CdNa<sub>2</sub>O<sub>4</sub>Pb (I-42m) was studied in DFT-HSE06, where its cell volume (16 atoms) equals 265.1 Å³ and its volume per atom equals 16.57 Å³.